Computed values

compound & symmetry & system & theory & remark & result \\
\hline
tantalum(IV) chloride & C2/m & neutral missing chlorine atom (v_{Cl}) (site 3 of 3), 40-atom supercell & r2SCAN+D3(BJ) & - & cell spin magnetic moment 1 μ_B; highest spin magnetic moment among all atomic sites 0.307 μ_B \\
pyrochlore-type lanthanum zirconium oxide & - & gold incorporated on the zirconium sublattice (Au_{Zr}), substituted fraction x = 1/8 & DFT-PBEsol & - & cell spin magnetic moment 1 μ_B; highest spin magnetic moment among all atomic sites 0.337 μ_B \\
ordered GaP0.375As0.625 & R3m & neutral missing arsenic atom (v_{As}) (site 1 of 5), 48-atom supercell & DFT-PBEsol & doubtful & cell spin magnetic moment 0.500 μ_B; highest spin magnetic moment among all atomic sites 0.051 μ_B \\
Fe3O4 & Cmcm & Os substituting for Fe (site 1 of 2), 1 in 18 & DFT-HSE06 & not the ground state; doubtful & cell spin magnetic moment 76 μ_B; highest spin magnetic moment among all atomic sites 4.129 μ_B \\
CrPO5 & Cc & neutral missing oxygen atom (v_{O}) (site 2 of 5), 28-atom supercell & HLE16 & - & cell spin magnetic moment 6 μ_B; highest spin magnetic moment among all atomic sites 3.236 μ_B \\
spinel GeCu2O4 & I4_1/amd & silicon incorporated on the germanium sublattice (Si_{Ge}), substituted fraction x = 1/4 & DFT-r2SCAN & - & cell spin magnetic moment 0.000 μ_B; highest spin magnetic moment among all atomic sites 0.690 μ_B \\
Na2Te2O7 & Imma & Ag substituting for Na (site 1 of 2), 1 in 8 & DFT-r2SCAN & - & cell spin magnetic moment 0.000 μ_B; highest spin magnetic moment among all atomic sites 0.000 μ_B \\
AgFeI4 & I-4 & neutral missing silver atom (v_{Ag}), 30-atom supercell & DFT-r2SCAN & not the ground state & cell spin magnetic moment 24 μ_B; highest spin magnetic moment among all atomic sites 3.682 μ_B \\
stannite copper cadmium germanium selenide & I-42m & arsenic incorporated on the germanium sublattice (As_{Ge}), substituted fraction x = 1/5 & DFT-r2SCAN & - & cell spin magnetic moment 0.926 μ_B; highest spin magnetic moment among all atomic sites 0.097 μ_B \\
CsSiTe3 & Cc & bismuth incorporated on the tellurium sublattice (Bi_{Te}) (site 2 of 6), substituted fraction x = 1/24 & MS0 & - & cell spin magnetic moment 1.002 μ_B; highest spin magnetic moment among all atomic sites 0.336 μ_B \\
Y4Rh & I-42d & cobalt incorporated on the rhodium sublattice (Co_{Rh}), substituted fraction x = 1/6 & DFT-PBEsol & doubtful & cell spin magnetic moment 2.353 μ_B \\
stannic sulfide & - & antimony incorporated on the sulfur sublattice (Sb_{S}) in a sheet, substituted fraction x = 1/24 & DFT (LDA) & - & cell spin magnetic moment 1 μ_B; highest spin magnetic moment among all atomic sites 0.371 μ_B \\
silver tetracyanoborate & P-43m & titanium incorporated on the silver sublattice (Ti_{Ag}), substituted fraction x = 1/4 & PBEsol+SOC & - & cell spin magnetic moment 1 μ_B; highest spin magnetic moment among all atomic sites 0.647 μ_B; magnitude of the largest atomic orbital magnetic moment 0.011 μ_B \\
InGaAl2N4 & P-42c & neutral missing gallium atom (v_{Ga}), 32-atom supercell & vdW-DF-cx & - & cell spin magnetic moment 1 μ_B; highest spin magnetic moment among all atomic sites 0.241 μ_B \\
TiMnO4 & P2_1/c & neutral missing oxygen atom (v_{O}) (next to 2 Mn and 1 Ti), 36-atom supercell & r2SCAN+rVV10 & - & cell spin magnetic moment 0.000 μ_B; highest spin magnetic moment among all atomic sites 3.177 μ_B \\
BiTlF6 & R-3 & lead incorporated on the bismuth sublattice (Pb_{Bi}), substituted fraction x = 1/4 & DFT-r2SCAN & - & cell spin magnetic moment 1 μ_B; highest spin magnetic moment among all atomic sites 0.321 μ_B \\
Y2SSeH2 & P-3m1 & neutral missing yttrium atom (v_{Y}), 24-atom supercell & PBEsol+SOC & doubtful: the moment doesn't fit the electron count, so bands are partly filled on this k-mesh & cell spin magnetic moment 2.647 μ_B; highest spin magnetic moment among all atomic sites 0.162 μ_B; magnitude of the largest atomic orbital magnetic moment 0.006 μ_B \\
silicon(IV) oxide & P2_12_12_1 & iron incorporated on the silicon sublattice (Fe_{Si}) (site 2 of 2), substituted fraction x = 1/8 & PBEsol+U & - & cell spin magnetic moment 4 μ_B; highest spin magnetic moment among all atomic sites 3.550 μ_B \\
Rb2AuBi & Cmcm & platinum incorporated on the gold sublattice (Pt_{Au}), substituted fraction x = 1/8 & BEEF-vdW & - & cell spin magnetic moment 0.993 μ_B; highest spin magnetic moment among all atomic sites 0.239 μ_B \\
SrPbSe2 & P4/mmm & bismuth incorporated on the lead sublattice (Bi_{Pb}), substituted fraction x = 1/8 & DFT-r2SCAN & doubtful & cell spin magnetic moment 0.500 μ_B; highest spin magnetic moment among all atomic sites 0.190 μ_B \\
La2MnAuN & P4/mmm & Co substituting for Mn, 25% Co & DFT-HSE06 & doubtful & cell spin magnetic moment 7.39 μ_B; highest spin magnetic moment among all atomic sites 3.924 μ_B \\
lithium metatitanate & C2/c & neutral missing lithium atom (v_{Li}) (site 2 of 2), 36-atom supercell & DFT-PBEsol & doubtful & cell spin magnetic moment 0.271 μ_B; highest spin magnetic moment among all atomic sites 0.022 μ_B \\
rhombohedral tetraaluminium tricarbide & - & sodium incorporated on the aluminum sublattice (Na_{Al}) (1-fold site), 2.78% Na substitution & DFT-HSE06 & doubtful & cell spin magnetic moment 2 μ_B \\
Ag2InAlTe4 & I-4 & lead incorporated on the indium sublattice (Pb_{In}), substituted fraction x = 1/5 & DFT-PBEsol & doubtful & cell spin magnetic moment 0.293 μ_B; highest spin magnetic moment among all atomic sites 0.028 μ_B \\
wurtzite magnesium selenide & - & iridium incorporated on the magnesium sublattice (Ir_{Mg}), 6.25% Ir substitution & DFT-r2SCAN & - & cell spin magnetic moment 3 μ_B; highest spin magnetic moment among all atomic sites 1.730 μ_B \\
Li2SrSe2 & P-3m1 & neutral strontium interstitial (Sr_{i}), 30-atom supercell & DFT-PBEsol & doubtful & cell spin magnetic moment 0.300 μ_B; highest spin magnetic moment among all atomic sites 0.019 μ_B \\
kesterite Cu2ZnSnSe4 & I-4 & Re substituting for Sn, 1 in 5 & optB88-vdW & - & cell spin magnetic moment 1.074 μ_B; highest spin magnetic moment among all atomic sites 0.642 μ_B \\
YBiO2I2 & - & tellurium incorporated on the iodine sublattice (Te_{I}) (next to 1 Bi, 4 I, 4 O and 4 Y) in a sheet, substituted fraction x = 1/8 & DFT-r2SCAN & doubtful & cell spin magnetic moment 0.333 μ_B; highest spin magnetic moment among all atomic sites 0.208 μ_B \\
α-diarsenic tritelluride & C2/m & vanadium incorporated on the tellurium sublattice (site 3 of 3), substituted fraction x = 1/18 & MS2 & doubtful: the moment doesn't fit the electron count, so bands are partly filled on this k-mesh & cell spin magnetic moment 2 μ_B; highest spin magnetic moment among all atomic sites 2.087 μ_B \\
pyrite-type SiN2 & - & chromium incorporated on the silicon sublattice (Cr_{Si}), substituted fraction x = 1/16 & DFT-r2SCAN & - & cell spin magnetic moment 2 μ_B; highest spin magnetic moment among all atomic sites 1.935 μ_B \\
In3P2As & P6_3mc & neutral antisite arsenic on the indium sublattice (As_{In}) (next to 3 As and 1 P), 36-atom supercell & DFT-PBEsol & - & cell spin magnetic moment 0.005 μ_B; highest spin magnetic moment among all atomic sites 0.001 μ_B \\
YAlGeO5 & Pbam & Sb substituting for Ge, 1 in 4 & DFT-PBEsol & - & cell spin magnetic moment 1 μ_B; highest spin magnetic moment among all atomic sites 0.136 μ_B \\